| crystal | symmetry | theory | result |
|---|---|---|---|
| As2S3 | C2/m | r2SCAN+rVV10 | stiffness coefficient c44 37.5 GPa; stiffness coefficient c55 16.2 GPa; stiffness coefficient c66 13.7 GPa; stiffness coefficient c15 1.6 GPa; stiffness coefficient c25 2.1 GPa; stiffness coefficient c35 -6.5 GPa |
| Pd7Ca3P2 | #65 | DFT (r2SCAN) | stiffness coefficient c11 145 GPa; stiffness coefficient c12 100 GPa; stiffness coefficient c13 81.2 GPa; stiffness coefficient c22 161 GPa; stiffness coefficient c23 88.3 GPa; stiffness coefficient c33 127 GPa |